{"formula": "Ti₂Pd₂GaSb", "sg": "Pmm2, no. 25", "xc": "DFT-PBEsol", "remark": "doubtful: it relaxed to a cell whose proportions differ from the given one's by over 8%", "volume of the unit cell [Å³]": 109.1, "number of formula units Z": 1, "volume per atom [Å³]": 18.18}
{"formula": "HfZrBi", "sg": "I4/mmm, no. 139", "xc": "WC", "volume of the unit cell [Å³]": 279.6, "number of formula units Z": 4}
{"formula": "Cu16Cd8Sn7MoTe24Se8", "sg": "Cm", "xc": "r²SCAN+rVV10", "volume of the unit cell (Z = 2) [Å³]": 3594}
{"formula": "LiPdH", "sg": "P4/mmm, no. 123", "xc": "DFT (LDA)", "volume of the unit cell (3 atoms) [Å³]": 29.05, "volume per atom [Å³]": 9.685}
{"formula": "CoNiCu10", "sg": "C2/m", "xc": "mBEEF", "volume of the unit cell [Å³]": 269.9, "number of formula units Z": 2}
{"formula": "Bi₃IrS₃", "sg": "R3, no. 146", "xc": "vdW-DF3-opt2", "volume of the unit cell (hexagonal axes, Z = 3) [Å³]": 514.1}
{"formula": "Ti₃MoN₄", "sg": "R-3m, no. 166", "xc": "DFT (r2SCAN)", "volume of the unit cell (hexagonal axes) [Å³]": 231.7, "number of atoms in the cell": 24}
{"formula": "SrCdO2", "sg": "P4/mmm", "xc": "hybrid DFT (HSE06)", "volume of the unit cell (4 atoms) [Å³]": 60.10}
{"formula": "wurtzite ZnTe", "sg": "P63mc", "xc": "PET-MAD-S 1.6 (machine-learned potential)", "volume of the unit cell [Å³]": 114.1, "number of formula units Z": 2, "volume per atom [Å³]": 28.52}
{"formula": "Cu₃Si", "sg": "C2/m, no. 12", "xc": "DFT (r2SCAN)", "volume of the unit cell (8 atoms) [Å³]": 93.28, "volume per atom [Å³]": 11.66}
{"formula": "HfOI₂", "sg": "Cm, no. 8", "xc": "rVV10", "volume of the unit cell [Å³]": 196.5, "number of atoms in the cell": 8}
{"formula": "Ni₇O₈", "sg": "P-3m1, no. 164", "xc": "r²SCAN+U", "volume of the unit cell [Å³]": 425.7, "number of formula units Z": 3}